According to hybrid DFT (HSE06), a randomly substituted solid solution of Ca$_{0.65}$Ba$_{0.35}$MoO$_{4}$ (I4$_{1}$/a) has a calculated band gap of 5.08 eV.

According to r2SCAN with HSE06 band edges, Se on Ga's site in chalcopyrite AgGaSe2 (I-42d) has a transition level ε(+/0) measured from the VBM of 0.49 eV, a transition level ε(+/0) measured down from the CBM of 0.90 eV, a transition level ε(0/-) measured from the VBM of 0.80 eV and a transition level ε(0/-) measured down from the CBM of 0.60 eV.

At the r2SCAN+U level, pyrophanite (manganese titanate) (R-3) shows a % change in a per 1% change in cell volume of 0.26 and a percentage lattice strain Δc/c at 1% volume dilatation of 0.48.

At the r2SCAN+rVV10 with HSE06 band edges level, a Tm$_\text{Mg}$ center in Mg$_{3}$Se$_{2}$S (Cc) (4a (0, 0.08, 0)) (remark: further charges may be stable) shows a FWHM at 300 K of the luminescence from hole capture by a centre of charge 0 of 0.52 eV.

At the DFT (r2SCAN) level, Mn3Pt5 (Cmmm) shows a compression modulus of 200 GPa.

According to hybrid DFT (HSE06), a fluorite-type radium fluoride(110) slab (9.0-Å-thick slab) has a surface formation energy of 0.39 J/m².

At the DFT (r2SCAN) level, Y2O (P63mc) shows a frequency of the lowest Γ-point optical mode (negative values denote imaginary frequencies) of 31.96 1/cm.

According to DFT (r2SCAN), Pb$_{3}$O$_{4}$ (red lead) (Pbam) (uniaxially strained by +1% along [100], zero transverse strain) has a CBM effective mass of 0.54 m_0.

At the GAM level, a Vac$_\text{Se}$[0] center (next to 2 Ge and 1 Sn) in a sheet of Ge$_{6}$SnSe$_{8}$ (periodic cell with 30 atoms) shows a conduction band minimum below the vacuum level of 4.22 eV.

At the r2SCAN+rVV10 level, KBiGeS$_{4}$ (P2$_{1}$/c) shows a second-order elastic constant C$_{44}$ of 9.4 GPa, a second-order elastic constant C$_{55}$ of 15.3 GPa, a second-order elastic constant C$_{66}$ of 14.6 GPa, a second-order elastic constant C$_{15}$ of -8.6 GPa, a second-order elastic constant C$_{25}$ of 0.3 GPa and a second-order elastic constant C$_{35}$ of 2.3 GPa.

At the r2SCAN with HSE06 band edges level, a Ge$_\text{i}$ center in beta-germanium nitride (P6$_{3}$/m) (remark: further charges may be stable) shows a ZPL for capture of a valence-band hole (initial charge state +1) of 2.27 eV, an E$_{rel}$ (h⁺ capture at q = +1) of 0.65 eV, a mean phonon energy of the q → q + 1 hole-capture transition with q = +1 of 55 meV, a S (Huang–Rhys, lower bound) for h⁺ capture at q = +1 of 11.8, a ΔE$_{b}$ (classical, nonradiative hole capture, q = +1) of 1.00 eV and a PL peak position for radiative hole capture by the +1 charge state of 1.61 eV.

At the hybrid DFT (HSE06) level, RbCeS$_{2}$Cl (P2$_{1}$/m) shows a calculated band gap of 2.26 eV.

At the HSE06 with spin–orbit coupling level, valence-band holes in Ba$_{3}$Zn$_{2}$As$_{4}$ (C2/m) shows a Seebeck coefficient at 900 K and a carrier concentration of 1e+18 cm⁻³ of -12 uV/K, a Seebeck coefficient at 900 K and a carrier concentration of 1e+19 cm⁻³ of -7 uV/K, a Seebeck coefficient at 900 K and a carrier concentration of 1e+20 cm⁻³ of 37 uV/K and a Seebeck coefficient at 900 K and a carrier concentration of 1e+21 cm⁻³ of 32 uV/K.

According to HSE06 with r2SCAN's spin-orbit shift, a tin monosulfide/ZrSeS van der Waals heterostructure has a calculated E$_{g}$(ZrSeS) of 1.376 eV and a calculated E$_{g}$(SnS) of 2.126 eV.

According to DFT (r2SCAN), Sc$_{6}$As$_{2}$Te$_{3}$Se (C2/m) has an As-site V$_{zz}$ of -0.29 ×10²¹ V/m², an EFG asymmetry parameter η at the As site of 0.94, an As quadrupolar coupling magnitude of 2.17 MHz, a highest nuclear quadrupole resonance frequency of arsenic of 1.24 MHz, a Se-site V$_{zz}$ of -1.71 ×10²¹ V/m² and an EFG asymmetry parameter η at the Se site of 0.11.

At the hybrid DFT (HSE06) level, a P$_\text{O}$ center in SnO$_{2}$ glass (remark: this method failed its lab check; a learned potential made the glass; often metastable) shows a standard deviation of the (+1/-1) charge transition level above the VBM across sites of 0.15 eV.